compound & symmetry & functional & share of one kind of magnetic ion in the states at the poorer edge of the gap by DMFT [%] \\
\hline
O6Ta2V & #136 & r²SCAN+DMFT at 600 K & 7 \\